r2SCAN run on mullite-type Al5O6(BO3), (110) facet, outermost layer B, subsurface O, from the bulk band edges finished: surface electron affinity = 2.8 eV
HSE06 run on KCuAlF6 [Pnma], (001) surface, ending in 2 F over F, from the bulk band edges finished: surface electron affinity = 4.7 eV
optPBE-vdW run on MgTlO6I [P312], (11-20) facet, 7.8-Å-thick slab finished: surface electron affinity = 6.9 eV
PBEsol run on AgIn2SbTe2 [Cmc2_1], (110) facet, 13.7-Å-thick slab finished: surface electron affinity = 4.0 eV
HSE06 run on marrite (AgPbAsS3), (001) facet, 3.6-Å-thick slab finished: surface electron affinity = 3.3 eV
r2SCAN run on Rb2UO2Cl4·2H2O [P-1], (001) facet, outermost layer OH, subsurface ClH, from the bulk band edges finished: surface electron affinity = 5.1 eV
r2SCAN+U+rVV10 run on CrF4 [C2/c], (110) surface, ending in F over F, F, F, F and F, from the bulk band edges finished: surface electron affinity = 8.1 eV
HSE06 run on Co(VO)2(PO4)2 [P2_1/c], (010) facet, outermost layer P, subsurface CoO4, from the bulk band edges finished: surface electron affinity = 4.1 eV